Calculated properties

r2SCAN gives Ag5Zn2Al2 (space group No. 2) an energy above hull of 44 meV/atom, a cohesive energy of 2.73 eV/atom, a states at Fermi level of 0.24 per eV per atom, an unenhanced Sommerfeld coefficient of 5.13 mJ/(mol K²) and a density of 8.16 g/cm³.